Computed values

Task: estimate the PBEsol+DMFT result for Sc5PdIn4 intermetallic (P4/mmm).
Answer: γel 18.53 mJ/(mol K²)

Task: estimate the r²SCAN result for Fe4PtAl5 (P4/mmm).
Answer: energy above the convex hull 91 meV atom⁻¹, E_coh per atom 4.59 eV/atom, density of states at the Fermi level 0.46 per eV per atom, Sommerfeld parameter γ from the bare DOS at EF 10.7 mJ/(mol K²), density 7.24 g/cm³ and formation energy E_f calculated with spin–orbit coupling (SOC) -0.358 eV/atom

Task: estimate the PBEsol+DMFT result for IrPd2 intermetallic (I4/mmm) (P = 8 GPa).
Answer: γel 10.644 mJ/(mol K²)

Task: estimate the PBEsol result for Mg3Y intermetallic (Pm-3m).
Answer: min. optical phonon freq. at Γ (imag. as negative) 160.8 1/cm, direction-averaged CLTE at 300 K 16.83 ppm/K, Grüneisen γ(300 K) 1.306, Cp (300 K) 99.00 J/(mol K) and entropy at 298.15 K 137.40 J/(mol K)

Task: estimate the r²SCAN result for K2Pd3S4 (Fddd).
Answer: isochoric heat capacity CV at T = 50 K 73.8 J/(mol K), isochoric heat capacity CV at T = 100 K 135.0 J/(mol K), isochoric heat capacity CV at T = 200 K 190.8 J/(mol K), isochoric heat capacity CV at T = 298 K 207.9 J/(mol K), isochoric heat capacity CV at T = 600 K 220.5 J/(mol K) and isochoric heat capacity CV at T = 1000 K 223.2 J/(mol K)

Q: What does r²SCAN give for La3AuC (lanthanum gold carbide) (C2/m)?
A: The energy above the convex hull is 40 meV atom⁻¹, the E_coh per atom is 5.03 eV/atom, the density of states at the Fermi level is 0.53 per eV per atom, the Sommerfeld parameter γ from the bare DOS at EF is 6.30 mJ/(mol K²), the density is 7.58 g/cm³ and the formation energy E_f calculated with spin–orbit coupling (SOC) is -0.472 eV/atom.

Task: estimate the a learned potential, harmonic, at constant volume, without any electrons' part, on a structure that the potential relaxed and DFT didn't result for CrHf2Ge2TaN8 (P2221).
Answer: harmonic heat capacity at 298 K by a learned potential 252 J/(mol K)

Task: estimate the PBEsol+DMFT result for SrCo6As2 (strontium cobalt arsenide) (P4/mmm).
Answer: γel 135.63 mJ/(mol K²)

Task: estimate the PBEsol+DMFT result for the (110) surface of Ti8Ir2Ga (C2/m) (4.1 Å film).
Answer: γel 40.34 mJ/(mol K²)

Task: estimate the PBEsol+DMFT result for Pt4CoAl5 intermetallic (P4/mmm).
Answer: γel 13.03 mJ/(mol K²)

Q: What does r²SCAN give for BaRuIrO6 (barium ruthenium iridium oxide) (P312)?
A: The isochoric heat capacity CV at T = 50 K is 36.9 J/(mol K), the isochoric heat capacity CV at T = 100 K is 74.7 J/(mol K), the isochoric heat capacity CV at T = 200 K is 135.9 J/(mol K), the isochoric heat capacity CV at T = 298 K is 171.9 J/(mol K), the isochoric heat capacity CV at T = 600 K is 207.9 J/(mol K) and the isochoric heat capacity CV at T = 1000 K is 218.7 J/(mol K).

Q: What does r²SCAN give for Ca3SeO10Te2 (P21)?
A: The entropy of lattice vibrations at 50 K is 37 J/(mol K), the entropy of lattice vibrations at 100 K is 114 J/(mol K), the entropy of lattice vibrations at 200 K is 258 J/(mol K), the entropy of lattice vibrations at 298 K is 371 J/(mol K), the entropy of lattice vibrations at 600 K is 610 J/(mol K) and the entropy of lattice vibrations at 1000 K is 803 J/(mol K).

Task: estimate the r²SCAN result for Sc5TiCu4 intermetallic (P4/mmm).
Answer: energy above the convex hull 37 meV atom⁻¹, E_coh per atom 4.23 eV/atom, density of states at the Fermi level 0.73 per eV per atom, Sommerfeld parameter γ from the bare DOS at EF 17.3 mJ/(mol K²) and density 4.91 g/cm³

Q: What does r²SCAN give for Hf3Co6P5 (Pmmn)?
A: The energy above the convex hull is 36 meV atom⁻¹, the E_coh per atom is 5.49 eV/atom, the density of states at the Fermi level is 0.46 per eV per atom, the Sommerfeld parameter γ from the bare DOS at EF is 15.3 mJ/(mol K²), the density is 9.79 g/cm³ and the formation energy E_f calculated with spin–orbit coupling (SOC) is -0.889 eV/atom.

Q: What does r2SCAN+rVV10 give for Cs5SrBr6 (cesium strontium bromide) (C2/m)?
A: The energy above the convex hull is 87 meV atom⁻¹, the E_coh per atom is 3.16 eV/atom, the density of states at the Fermi level is 0.32 per eV per atom, the Sommerfeld parameter γ from the bare DOS at EF is 9.1 mJ/(mol K²) and the density is 3.78 g/cm³.

Q: What does r2SCAN+U give for Ba2FeScO6 (barium iron scandium oxide) (Fm-3m)?
A: The entropy of lattice vibrations at 50 K is 11 J/(mol K), the entropy of lattice vibrations at 100 K is 49 J/(mol K), the entropy of lattice vibrations at 200 K is 138 J/(mol K), the entropy of lattice vibrations at 298 K is 213 J/(mol K), the entropy of lattice vibrations at 600 K is 369 J/(mol K) and the entropy of lattice vibrations at 1000 K is 492 J/(mol K).

Q: What does r2SCAN+rVV10 give for IrS4 (iridium sulfide) (P21/c)?
A: The energy above the convex hull is 57 meV atom⁻¹, the E_coh per atom is 4.26 eV/atom, the density of states at the Fermi level is 0.45 per eV per atom, the Sommerfeld parameter γ from the bare DOS at EF is 5.35 mJ/(mol K²), the density is 5.72 g/cm³ and the formation energy E_f calculated with spin–orbit coupling (SOC) is -0.279 eV/atom.

Q: What does r²SCAN give for monazite-type strontium chromate(VI) (SrCrO4)?
A: The entropy of lattice vibrations at 50 K is 13.2 J/(mol K), the entropy of lattice vibrations at 100 K is 42.6 J/(mol K), the entropy of lattice vibrations at 200 K is 95.4 J/(mol K), the entropy of lattice vibrations at 298 K is 136.2 J/(mol K), the entropy of lattice vibrations at 600 K is 222.6 J/(mol K) and the entropy of lattice vibrations at 1000 K is 294.0 J/(mol K).

Task: estimate the r²SCAN result for BaZn6Ge2 (barium zinc germanide) (P4/mmm).
Answer: energy above the convex hull 88 meV atom⁻¹, E_coh per atom 2.26 eV/atom, density of states at the Fermi level 0.22 per eV per atom, Sommerfeld parameter γ from the bare DOS at EF 4.68 mJ/(mol K²) and density 6.70 g/cm³

Q: What does PET-OMAD-S (machine-learned potential) give for Ti2MoAl (P4/mmm)?
A: The min. optical phonon freq. at Γ (imag. as negative) is 169.2 1/cm, the direction-averaged CLTE at 300 K is 8.424 ppm/K, the Grüneisen γ(300 K) is 1.395, the Cp (300 K) is 91.36 J/(mol K) and the entropy at 298.15 K is 104.52 J/(mol K).

Task: estimate the r²SCAN result for Hf4GaGe (hafnium gallium germanide) (I422).
Answer: energy above the convex hull 0.0 meV atom⁻¹, E_coh per atom 5.97 eV/atom, density of states at the Fermi level 0.56 per eV per atom, Sommerfeld parameter γ from the bare DOS at EF 7.98 mJ/(mol K²), density 12.22 g/cm³ and formation energy E_f calculated with spin–orbit coupling (SOC) -0.607 eV/atom

Q: What does r²SCAN give for GdSeS (P21/c)?
A: The energy above the convex hull is 20 meV atom⁻¹, the E_coh per atom is 5.07 eV/atom, the density of states at the Fermi level is 0.05 per eV per atom, the Sommerfeld parameter γ from the bare DOS at EF is 0.33 mJ/(mol K²) and the density is 6.71 g/cm³.

Task: estimate the r²SCAN result for Y2MnRh4Ge3 (yttrium manganese rhodium germanide) (P-4m2).
Answer: energy above the convex hull 29 meV atom⁻¹, E_coh per atom 5.37 eV/atom, density of states at the Fermi level 0.47 per eV per atom, Sommerfeld parameter γ from the bare DOS at EF 11.1 mJ/(mol K²) and density 8.18 g/cm³

Task: estimate the r2SCAN+rVV10 result for amorphous Hf49Sc35La16 oxide (remark: a learned potential made the glass).
Answer: lattice vibrational entropy at 300 K 2.47 k_B per atom and ZPE 65.0 meV atom⁻¹

Task: estimate the r2SCAN+rVV10 result for bismuth tellurium iodide (BiTeI) (P3m1).
Answer: isochoric heat capacity CV at T = 50 K 48.6 J/(mol K), isochoric heat capacity CV at T = 100 K 66.0 J/(mol K), isochoric heat capacity CV at T = 200 K 72.3 J/(mol K), isochoric heat capacity CV at T = 298 K 73.8 J/(mol K), isochoric heat capacity CV at T = 600 K 74.7 J/(mol K) and isochoric heat capacity CV at T = 1000 K 74.7 J/(mol K)

Task: estimate the r²SCAN result for CrAg6SiO8 (I41/amd).
Answer: isochoric heat capacity CV at T = 50 K 112 J/(mol K), isochoric heat capacity CV at T = 100 K 192 J/(mol K), isochoric heat capacity CV at T = 200 K 274 J/(mol K), isochoric heat capacity CV at T = 298 K 317 J/(mol K), isochoric heat capacity CV at T = 600 K 370 J/(mol K) and isochoric heat capacity CV at T = 1000 K 387 J/(mol K)

Q: What does r²SCAN give for Ta3Fe8Ga intermetallic (P3m1)?
A: The energy above the convex hull is 60 meV atom⁻¹, the E_coh per atom is 5.40 eV/atom, the density of states at the Fermi level is 0.56 per eV per atom, the Sommerfeld parameter γ from the bare DOS at EF is 15.8 mJ/(mol K²), the density is 11.11 g/cm³ and the formation energy E_f calculated with spin–orbit coupling (SOC) is -0.070 eV/atom.

Q: What does r2SCAN+rVV10 give for Ni5AsTe2 (I4/mmm)?
A: The energy above the convex hull is 11 meV atom⁻¹, the E_coh per atom is 4.27 eV/atom, the density of states at the Fermi level is 0.64 per eV per atom, the Sommerfeld parameter γ from the bare DOS at EF is 12.08 mJ/(mol K²), the density is 8.03 g/cm³ and the formation energy E_f calculated with spin–orbit coupling (SOC) is -0.191 eV/atom.

Task: estimate the r²SCAN result for Sr3In3Al2 intermetallic (C2/m).
Answer: energy above the convex hull 107 meV atom⁻¹, E_coh per atom 2.85 eV/atom, density of states at the Fermi level 0.45 per eV per atom, Sommerfeld parameter γ from the bare DOS at EF 8.48 mJ/(mol K²) and density 4.50 g/cm³

Task: estimate the r2SCAN+U result for 1:2 ordered perovskite barium cobalt niobate (Ba3CoNb2O9).
Answer: entropy of lattice vibrations at 50 K 26 J/(mol K), entropy of lattice vibrations at 100 K 98 J/(mol K), entropy of lattice vibrations at 200 K 238 J/(mol K), entropy of lattice vibrations at 298 K 352 J/(mol K), entropy of lattice vibrations at 600 K 585 J/(mol K) and entropy of lattice vibrations at 1000 K 770 J/(mol K)

Task: estimate the r²SCAN result for Ba8IrPt2In intermetallic (P2/m).
Answer: energy above the convex hull 68 meV atom⁻¹, E_coh per atom 3.57 eV/atom, density of states at the Fermi level 0.58 per eV per atom, Sommerfeld parameter γ from the bare DOS at EF 16.4 mJ/(mol K²), density 5.36 g/cm³ and formation energy E_f calculated with spin–orbit coupling (SOC) -0.434 eV/atom

Q: What does r²SCAN give for HoAgSn intermetallic (P63mc) (remark: 4f levels left out)?
A: The energy above the convex hull is 0.0 meV atom⁻¹, the density of states at the Fermi level is 0.12 per eV per atom, the Sommerfeld parameter γ from the bare DOS at EF is 0.87 mJ/(mol K²), the density is 9.27 g/cm³ and the formation energy E_f calculated with spin–orbit coupling (SOC) is -0.651 eV/atom.